YIrSi₂ (Immm, #71) was studied in r²SCAN, where its elastic modulus c11 equals 241 GPa, its elastic modulus c12 equals 71.3 GPa, its elastic modulus c13 equals 123 GPa, its elastic modulus c22 equals 304 GPa, its elastic modulus c23 equals 87.1 GPa and its elastic modulus c33 equals 227 GPa.
Within rMS-RPBEl, La₂CoNiCu₂Si₄ (P4mm, #99) (+3% biaxial strain parallel to (110)) is found to have a R at 589 nm of 46.60 %, a real refractive index (589 nm) of 2.578, an optical extinction coefficient at a wavelength of 589 nm of 2.552, a real refractive index (193 nm) of 1.613 and an optical extinction coefficient at a wavelength of 193 nm of 2.246.
Within HSE06 with spin–orbit coupling, holes in Cs2LiAl3F12 (R-3m) (remark: The holes are so heavy that they may hop rather than move in bands, which the calculation assumes) is found to have a (S²σ/τ)_max at room temperature of 9.6 ×10¹⁰ W/(m K² s), a (S²σ/τ)_max at T = 600 K of 10 ×10¹⁰ W/(m K² s) and a (S²σ/τ)_max at T = 900 K of 9.9 ×10¹⁰ W/(m K² s).
Within HSE, sodium hydrosulfide (Cmcm, #63) is found to have an average volume per atom of 17.2 Å3/atom.
Within r²SCAN, Ba3Rh2ZrO9 (P63/mmc) is found to have a Curie temperature TC of 134 K, a mean-field ordering temperature of 609 K, a Curie-Weiss temperature θCW of 609 K and a magnon band width of 613 meV.
LiCu₂VSe₄ (P4̄2m, #111) was studied in HSE, where its calculated electronic band gap equals 1.63 eV.
Within r²SCAN, Rh₆AuIn₅ (Cmmm, #65) is found to have an interband contribution to ε2 at 0.5 eV of 37, an interband contribution to ε2 at 0.75 eV of 27, an interband contribution to ε2 at 1 eV of 27, an interband contribution to ε2 at 1.25 eV of 25, an interband contribution to ε2 at 1.5 eV of 23 and an interband contribution to ε2 at 2 eV of 21.
Within r²SCAN with spin–orbit coupling, free holes in thallium hexafluoroantimonate (R3̄m, #166) is found to have a Seebeck coefficient at room temperature and a carrier concentration of 1e+18 cm⁻³ of 763 uV/K, a Seebeck coefficient at room temperature and a carrier concentration of 1e+19 cm⁻³ of 565 uV/K, a Seebeck coefficient at room temperature and a carrier concentration of 1e+20 cm⁻³ of 366 uV/K and a Seebeck coefficient at room temperature and a carrier concentration of 1e+21 cm⁻³ of 167 uV/K.